Ti2Fe3Al [P6_3/mmc] / r2SCAN / reflectance at a wavelength of 450 nm: 54 % / reflectance at a wavelength of 550 nm: 56 % / reflectance at a wavelength of 633 nm: 58 % / reflectance at a wavelength of 650 nm: 59 %
SrMgIr2Ga2 [P-3m1] / r2SCAN / reflectance at a wavelength of 450 nm: 52 % / reflectance at a wavelength of 550 nm: 54 % / reflectance at a wavelength of 633 nm: 57 % / reflectance at a wavelength of 650 nm: 59 %
filled beta-Mn-type Mo3Pt2N / r2SCAN / reflectance at a wavelength of 450 nm: 64 % / reflectance at a wavelength of 550 nm: 65 % / reflectance at a wavelength of 633 nm: 63 % / reflectance at a wavelength of 650 nm: 64 %
La2Cu4Al5 [Fmmm] / r2SCAN / reflectance at a wavelength of 450 nm: 57 % / reflectance at a wavelength of 550 nm: 59 % / reflectance at a wavelength of 633 nm: 59 % / reflectance at a wavelength of 650 nm: 59 %
ScMgTi2N [P4/mmm] / r2SCAN / reflectance at a wavelength of 450 nm: 44 % / reflectance at a wavelength of 550 nm: 49 % / reflectance at a wavelength of 633 nm: 52 % / reflectance at a wavelength of 650 nm: 52 %
MgNi2Bi4 [Cmcm] / r2SCAN+rVV10 / reflectance at a wavelength of 450 nm: 52 % / reflectance at a wavelength of 550 nm: 54 % / reflectance at a wavelength of 633 nm: 52 % / reflectance at a wavelength of 650 nm: 52 %
BaPd2InSb [P4/nmm] / r2SCAN+rVV10 / reflectance at a wavelength of 450 nm: 40 % / reflectance at a wavelength of 550 nm: 56 % / reflectance at a wavelength of 633 nm: 63 % / reflectance at a wavelength of 650 nm: 64 %
LaPt2GaAl [P4/nmm] / r2SCAN / reflectance at a wavelength of 450 nm: 46 % / reflectance at a wavelength of 550 nm: 51 % / reflectance at a wavelength of 633 nm: 56 % / reflectance at a wavelength of 650 nm: 57 %
Y8S7 [Fm-3m] / r2SCAN / reflectance at a wavelength of 450 nm: 48 % / reflectance at a wavelength of 550 nm: 61 % / reflectance at a wavelength of 633 nm: 68 % / reflectance at a wavelength of 650 nm: 69 %
Rh2Cu5 [C2/c] / r2SCAN / reflectance at a wavelength of 450 nm: 62 % / reflectance at a wavelength of 550 nm: 65 % / reflectance at a wavelength of 633 nm: 67 % / reflectance at a wavelength of 650 nm: 67 %
Ta5W4 [I4/mmm] / r2SCAN / reflectance at a wavelength of 450 nm: 50 % / reflectance at a wavelength of 550 nm: 52 % / reflectance at a wavelength of 633 nm: 54 % / reflectance at a wavelength of 650 nm: 54 %
YNi2Al [P63/mmc] / r2SCAN / reflectance at a wavelength of 450 nm: 51 % / reflectance at a wavelength of 550 nm: 57 % / reflectance at a wavelength of 633 nm: 53 % / reflectance at a wavelength of 650 nm: 53 %
Li2PtIn [F-43m] / r2SCAN / reflectance at a wavelength of 450 nm: 49 % / reflectance at a wavelength of 550 nm: 76 % / reflectance at a wavelength of 633 nm: 81 % / reflectance at a wavelength of 650 nm: 83 %
CaLaCuAl [F-43m] / r2SCAN / reflectance at a wavelength of 450 nm: 61 % / reflectance at a wavelength of 550 nm: 57 % / reflectance at a wavelength of 633 nm: 53 % / reflectance at a wavelength of 650 nm: 52 %
Ba2RhSbO6 [Fm-3m] / r2SCAN / reflectance at a wavelength of 450 nm: 21 % / reflectance at a wavelength of 550 nm: 20 % / reflectance at a wavelength of 633 nm: 18 % / reflectance at a wavelength of 650 nm: 17 %
SrYCu10 [Pmmm] / r2SCAN / reflectance at a wavelength of 450 nm: 52 % / reflectance at a wavelength of 550 nm: 59 % / reflectance at a wavelength of 633 nm: 66 % / reflectance at a wavelength of 650 nm: 68 %